Simulation summary

Sr3N (P63/mcm) | r2SCAN, for the best-conducting or the mean polarisation | energy of the lowest plasmon for the best-conducting or the mean polarisation: 1.83 eV
Zr2PCl2 (R-3m), wavelength: 633, thickness: 10 | r2SCAN+rVV10, for the best-conducting or the mean polarisation (remark: above a zero of ε1 at 2.28 eV that is too damped to count) | energy of the lowest plasmon for the best-conducting or the mean polarisation: 9.26 eV
AgCu5BaP2 (P4/mmm) | r2SCAN+rVV10, for the best-conducting or the mean polarisation | energy of the lowest plasmon for the best-conducting or the mean polarisation: 12.43 eV
Bi3PtBa (I4mm), wavelength: 633, thickness: 10 | PBEsol, for the best-conducting or the mean polarisation (remark: above a zero of ε1 at 0.65 eV that is too damped to count) | energy of the lowest plasmon for the best-conducting or the mean polarisation: 10.50 eV